First-principles data

hybrid DFT (HSE06) run on Ca2CdAsSb (No. 36) finished: unit cell volume (20 atoms) = 562.7 Å³
SevenNet-l3i5 (machine-learned potential) run on BaPdPbSi2 (I4mm) finished: conventional cell volume = 237.2 Å³, number of atoms in the cell = 10, volume per atom = 23.72 Å³
DFT-PBEsol run on MgHf5Ni6 (Immm) finished: cell volume (24 atoms) = 368.2 Å³
DFT-PBEsol run on L10 PdAg (P4/mmm) finished: unit cell volume (Z = 1) = 31.01 Å³, volume per atom = 15.51 Å³